{"formula": "barium hexafluorosilicate", "sg": "R-3m", "case": "Cr-for-Si substitution (CrSi)", "xc": "r2SCAN with HSE06 band edges", "zero phonon line (electron capture at charge 0) [eV]": 6.23, "relaxation energy (electron capture at charge 0) [eV]": 1.38, "mean phonon energy (electron capture at charge 0) [meV]": 66, "lower bound on the Huang Rhys factor (electron capture at charge 0)": 20.9, "classical barrier to nonradiative capture (electron capture at charge 0) [eV]": 4.25, "emission peak if radiative (electron capture at charge 0) [eV]": 4.85}